Computed values

cubic GeI₃Rb; r2SCAN+rVV10; formation energy per atom: -0.8 eV per atom
Ca₂F₂S (P3̄m1, #164); PET-OMat-S (machine-learned potential); lowest zone-centre optic mode frequency (negative when imaginary): 147.4 cm^-1
intermetallic MoCoZn (I4mm, #107); DFT (r2SCAN); per-atom electron population of the occupied Mo(4d) states: 5.5; centroid of the occupied Mo 4d PDOS (EF = 0): -2.60 eV; per-atom electron population of the occupied Co(3d) states: 7.8; centroid of the occupied Co 3d PDOS (EF = 0): -2.62 eV; per-atom electron population of the occupied Zn(3d) states: 9.9; centroid of the occupied Zn 3d PDOS (EF = 0): -7.39 eV
Ca₂La₂MgO₁₂Ti₃ (P2₁/c, #14); hybrid DFT (HSE06); computed direct gap Eg^dir: 3.51 eV; computed fundamental gap including spin–orbit effects: 3.50 eV
AgCdCuS₄Si (I4̄, #82), magnesium-on-copper substitution, in the growth limit that most favours this defect; r2SCAN with HSE06 band edges; midgap formation energy: 0.68 eV
RbFe2Te3 (Cmcm); DFT (r2SCAN); magnetic ordering temperature in the mean-field approximation: 1570 K; paramagnetic Curie temperature θp: -924 K; width of the magnon spectrum: 261 meV; speed of the fastest magnons: 77 km s⁻¹
C₂₈H₂₈N₂NiO₂S₄ (P1̄, #2); hybrid DFT (HSE06); computed direct gap Eg^dir: 3.12 eV
BaAuO2 (P63/mmc), +1.12% shear strain between [0001] and [11-20]; MACE-MPA-0 (machine-learned potential); lowest zone-centre optic mode frequency (negative when imaginary): 28.09 cm^-1
Al(111) on B-ended AlB2(10−14) (aluminium diboride structure); r2SCAN+rVV10; work of separation: 2.11 J m⁻²; adhesion work (no more than twice the surface energy of the metal): 2.06 J m⁻²; equilibrium contact angle: 0 degrees; interfacial separation: 1.58 Å
Ni₅SbTe₂ (I4/mmm, #139), under 4 GPa; hybrid DFT (HSE06); average DOS within approximately ±0.2 eV of the Fermi level: 0.399 states/eV per atom
B₀.₅₆Al₀.₄₄O₁.₁₁N₀.₂₆ glass; DFT (r2SCAN) (remark: a learned potential made the glass); εs: 6.29
CdBiO₃ (cadmium bismuth oxide) (R3, #146); SevenNet-l3i5 (machine-learned potential); single-crystal elastic constant C44: 25.89 GPa; polycrystalline Poisson's ratio ν (Hill average): 0.354; vL (polycrystal): 4.080 km s⁻¹; polycrystalline transverse sound velocity: 1.938 km s⁻¹; Debye temperature from elastic constants: 262.3 K
YSc₃Te₂ (yttrium scandium telluride) (C2/m, #12); r2SCAN+rVV10; DOS(EF) (with SOC): 0.42 per eV per atom
EuNi2Si2N (I4/mmm); DFT (r2SCAN); Si–N nearest-neighbor distance: 1.73 Å; Ni–Si nearest-neighbor distance: 2.26 Å; Eu–N nearest-neighbor distance: 2.66 Å
C8H8O4W (Aea2); r2SCAN+rVV10; shear modulus μ: 4.6 GPa; elastic modulus: 12.1 GPa; Poisson's ratio ν: 0.30; density: 2.50 g cm⁻³; incompressibility K: 10.0 GPa; universal anisotropy index A^U: 2.2
cubic NaBr(110)/tetragonal CuInSe₂(110); r2SCAN+rVV10 with HSE06 band edges; VBM of NaBr relative to CuInSe₂: -2.46 eV; CBM of NaBr relative to CuInSe₂: 2.14 eV
intermetallic LaNiZn₂Al (Imm2, #44); DFT (r2SCAN); ħω_p (intraband, unscreened): 5.02 eV; lowest principal unscreened plasma frequency: 3.98 eV; lowest volume plasmon energy Ep: 13.16 eV; plasmonic quality factor −ε1/ε2 at 633 nm: 0.32; total solar absorptance of an opaque surface: 34 %; daylight transmittance of a 10 nm film: 29 %
B₃Ca₅FO₉ (Cm, #8), oxygen interstitial, in the growth limit that most favours this defect; r2SCAN with HSE06 band edges; midgap formation energy: 0.87 eV
intermetallic TaPt₅ (C2/m, #12), +1.5% biaxial strain parallel to (001); DFT (r2SCAN); lowest zone-centre optic mode frequency (negative when imaginary): 92.52 cm^-1
intermetallic VCrRuAl (F4̄3m, #216); r2SCAN with spin–orbit coupling; V orbital moment for magnetization along the a axis: -0.012 μ_B; Cr orbital moment for magnetization along the a axis: 0.007 μ_B; Ru orbital moment for magnetization along the a axis: 0.014 μ_B
O₂SSc₂ (P6₃/mmc, #194), T/K = 300; DFT (r2SCAN); force from third-order IFCs as % of that from second-order IFCs at classical thermal displacements: 14; four-phonon share of heat-carrying phonon scattering in per cent: 5; tunnelling contribution as a percentage of thermal conductivity: 2
BaAl2As2 (P21/c), electrons; HSE06 with spin–orbit coupling; S at carrier concentration 1e+18 cm⁻³ and T = 900 K: -672 uV/K; S at carrier concentration 1e+19 cm⁻³ and T = 900 K: -475 uV/K; S at carrier concentration 1e+20 cm⁻³ and T = 900 K: -282 uV/K; S at carrier concentration 1e+21 cm⁻³ and T = 900 K: -116 uV/K
rhombohedral BaTiO₃(112̄0) with a tetragonal Pr₂O₂Te(103) overlayer; r2SCAN+rVV10; work of separation: 1.28 J m⁻²; shortest nearest-neighbour distance across the interface: 1.99 Å; interfacial dipole shift: -0.178 eV
Mg2CdP2 (P3m1); hybrid DFT (HSE06); computed direct gap Eg^dir: 1.67 eV; computed fundamental gap including spin–orbit effects: 1.41 eV